{"compound": "YLaMg4", "space_group": "F-43m, No. 216", "method": "PET-MAD-S 1.6 (machine-learned potential)", "cell volume V [Å³]": 649.6, "number of formula units Z": 4}
{"compound": "NaLiMg2F6", "space_group": "Amm2", "method": "PBEsol+D3", "cell volume V (20 atoms) [Å³]": 208.3, "volume per atom [Å³]": 10.41}
{"compound": "Rh2Cu", "space_group": "I4/mmm", "method": "HISS", "unit cell volume [Å³]": 78.39, "number of formula units Z": 2}
{"compound": "Nb2FePtSn2", "space_group": "I-42d", "method": "r2SCAN", "unit-cell volume (Z = 4) [Å³]": 453.5}
{"compound": "Zr3SiC2", "space_group": "P6_3/mmc, No. 194", "method": "r2SCAN", "volume of the conventional unit cell (Z = 2) [Å³]": 182.6}
{"compound": "Cu2SrO2", "space_group": "I4_1/amd, No. 141", "method": "SevenNet-l3i5 (machine-learned potential)", "volume of the conventional unit cell (Z = 4) [Å³]": 300.9, "volume per atom [Å³]": 15.04}
{"compound": "CaSiN2", "space_group": "I-42d, No. 122", "method": "r2SCAN", "unit cell volume [Å³]": 191.7, "number of formula units Z": 4}
{"compound": "CsRbCdZrO4", "space_group": "I-4", "method": "r2SCAN", "unit cell volume (16 atoms) [Å³]": 340.4, "volume per atom [Å³]": 21.28}
{"compound": "MoW2NbS8", "space_group": "P3m1, No. 156", "method": "optB88-vdW", "unit-cell volume (12 atoms) [Å³]": 225.6}
{"compound": "W2LiNa3O8", "space_group": "P1, No. 1", "method": "r2SCAN", "cell volume V [Å³]": 172.9, "number of formula units Z": 1}
{"compound": "SnInS3", "space_group": "P-31m, No. 162", "method": "r2SCAN+rVV10", "cell volume V (10 atoms) [Å³]": 245.6, "volume per atom [Å³]": 24.56}
{"compound": "Ga2Co5Mn", "space_group": "I4/mmm, No. 139", "method": "r2SCAN", "unit cell volume (Z = 2) [Å³]": 185.9}
{"compound": "PaMn2Pb3O9", "space_group": "P-3m1, No. 164", "method": "r2SCAN+U", "unit cell volume [Å³]": 201.2, "number of atoms in the cell": 15}
{"compound": "HfSiO4", "space_group": "Fmmm", "method": "r2SCAN", "cell volume [Å³]": 1121, "number of atoms in the cell": 48, "volume per atom [Å³]": 23.35}
{"compound": "RhAsSe", "space_group": "P2_13, No. 198", "method": "PBEsol", "volume of the unit cell (12 atoms) [Å³]": 207.6, "volume per atom [Å³]": 17.30}
{"compound": "GaHg2AgTe4", "space_group": "I-4, No. 82", "method": "r2SCAN+rVV10", "unit cell volume [Å³]": 517.9, "number of formula units Z": 2, "volume per atom [Å³]": 32.37}